DFT results

two-layer pseudowollastonite (CaSiO3) (C2/c), -1.2% uniaxial strain along [001] / DFT (r2SCAN) / longest distance from Ca to its first shell of neighbours 2.659 Å / mean transverse strain 0.459 %
Ba3CaTe4 (Cmmm, #65), (001)-plane biaxial strain: -2% / DFT (r2SCAN) / longest distance from Ca to its first shell of neighbours 3.341 Å / strain normal to the (001) plane 1.512 %